Calculated properties

* Ca2OsSi2 in Immm: DFT (r2SCAN) unit cell volume 200.2 Å³, number of formula units Z 2, volume per atom 20.02 Å³